First-principles data

When AgY2C (space group P2_1/m, monoclinic) is calculated with r2SCAN meta-GGA, the EFG tensor eigenvalue Vzz for Ag is 3.00 ×10²¹ V/m², the silver electric field gradient (EFG) asymmetry parameter is 0.41, the EFG tensor eigenvalue Vzz for C is 0.49 ×10²¹ V/m² and the carbon electric field gradient (EFG) asymmetry parameter is 0.01.

We ran r2SCAN meta-GGA on Co6Nb3Ta4 (space group R-3m, rhombohedral) and found that its total spin moment (SOC included) is 1.12 μB per formula unit.

We ran r2SCAN meta-GGA on Ag2LaSrGe2 (space group P-3m1, trigonal) and found that its mean interband ε″ (800–2500 nm) is 22.

When Co8V3Ti (space group P-4m2, tetragonal) is calculated with PET-OMat-S (machine-learned potential), the lowest ω_opt(Γ) (< 0 if imaginary) is -70.07 cm^-1.

When hexagonal chromium(I) hydride is calculated with OFR2, the isotropic modulus of rigidity is 165 GPa, the isotropic modulus of elasticity E is 410 GPa, the ν_iso is 0.247, the elastic stiffness coefficient c11 is 458 GPa, the elastic stiffness coefficient c12 is 188 GPa and the elastic stiffness coefficient c13 is 160 GPa.

We ran HSE06 hybrid DFT on TiSi3C4 (space group Pmm2, orthorhombic) (+1% equibiaxial strain in (001)) and found that its calculated direct band gap is 2.347 eV.

We ran r2SCAN with HSE06 band edges on an In_Si center in orthorhombic iron disilicide (Wyckoff site 16g, x = 0.13, y = 0.23, z = 0.45) and found that its zero-phonon line (ZPL) for electron capture at q = 0 is 1.23 eV, its lattice relaxation energy for electron capture by the 0 charge state is 0.20 eV, its mean energy of the phonons coupled to electron capture by a center of charge 0 is 46 meV, its lower-bound Huang-Rhys factor for capture of an electron by the defect with charge 0 is 4.3, its classical ΔEb for nonradiative electron capture at charge 0 is 1.37 eV and its Eem (radiative e⁻ capture, initial charge 0) is 1.04 eV.

When Cu2MgSnSe4 (copper magnesium tin selenide) (space group I-4, tetragonal) is calculated with r2SCAN meta-GGA, the CBM effective mass is 0.09 m0.